Simulation summary

crystal; space group; theory; result
Ca₂RhPt₃; R3̄m, rhombohedral; DFT (PBEsol); "elastic stiffness constant C33 260.2 GPa; elastic stiffness constant C44 64.39 GPa; Poisson's ratio (Voigt–Reuss–Hill average) 0.294; longitudinal acoustic velocity (polycrystalline average) 4.580 km s⁻¹; speed of sound (shear waves, polycrystal) 2.474 km s⁻¹; Debye temperature Θ_D from the average sound velocity 313.7 K"
ErPdSb; F-43m; HSE06 hybrid DFT; "elastic stiffness constant C33 157 GPa; elastic stiffness constant C44 56.0 GPa; elastic stiffness constant C66 56.0 GPa"